## Au2 In1 Mg1 (space group Fm3̄m)
PET-OMat-S (machine-learned potential) results
unit-cell volume (Z = 4): 308.4 Å³

## Co1 Mg1 Rh2 (space group Fm3̄m)
r²SCAN results
cell volume V: 220.3 Å³
number of atoms in the cell: 16

## C12H2F8N2 (space group P21/c)
r²SCAN+rVV10 results
unit-cell volume (48 atoms): 521.8 Å³

## Ag3 Pd1 Ti4 (space group P4/mmm)
MACE-MPA-0 (machine-learned potential) results
cell volume V: 134.3 Å³
number of formula units Z: 1